In2Se2S (I41md, no. 109), point defect F_S, growth conditions most conducive to defect formation by r2SCAN+rVV10 with HSE06 band edges → formation energy with Fermi level at valence band top (charge +1) -0.29 eV, formation energy with Fermi level at valence band top (charge -1) 3.01 eV